| Formula | Space group | Functional | Result |
|---|---|---|---|
| MgHfSb | I4/mmm | r2SCAN | volume of the unit cell 275.8 Å³; number of formula units Z 4; volume per atom 22.98 Å³ |
| Rb3WS4 | I-43m | HSE06 | volume of the unit cell (Z = 2) 526.4 Å³ |
| B2 CaCd | - | RPBE | volume of the unit cell 60.12 Å³; number of formula units Z 1 |
| wurtzite HgSe | P63mc | SCAN | volume of the unit cell 116.7 Å³; number of atoms in the cell 4 |
| KLi2Bi | Pmmn | Hartree-Fock | volume of the unit cell (Z = 2) 256.2 Å³ |
| Zn7S4Se3 | R3m | optB88-vdW | volume of the unit cell (hexagonal axes) 921.0 Å³; number of atoms in the cell 42 |
| Ga7FeN | I4mm | SevenNet-0 (machine-learned potential) | volume of the unit cell (Z = 2) 267.7 Å³ |
| PbZrO3 | P4mm | PBEsol | volume of the unit cell (5 atoms) 72.11 Å³ |
| TlAlPAs | R3m | MS-PBEl | volume of the unit cell (hexagonal axes) 611.6 Å³; number of atoms in the cell 24 |
| SrPbTi2O6 | P4/mmm | PBE | volume of the unit cell 123.4 Å³; number of atoms in the cell 10 |
| GeTa2O6 | Cc | r2SCAN | volume of the unit cell 455.0 Å³; number of atoms in the cell 36; volume per atom 12.64 Å³ |
| Sr4FeO5 | Pmmm | r2SCAN+rVV10 | volume of the unit cell 314.6 Å³; number of formula units Z 2 |
| Sc2Pd4CuSn | R-3m | r2SCAN | volume of the unit cell (hexagonal axes) 393.8 Å³; number of formula units Z 3; volume per atom 16.41 Å³ |
| NaCu4Rh8O16 | P-6m2 | r2SCAN | volume of the unit cell 364.8 Å³; number of formula units Z 1 |
| Ca4Ga2N | I4_1/amd | r2SCAN | volume of the unit cell (Z = 4) 643.2 Å³ |
| calcite-type FeBO3 | - | rVV10 | volume of the unit cell (hexagonal axes, Z = 6) 276.0 Å³ |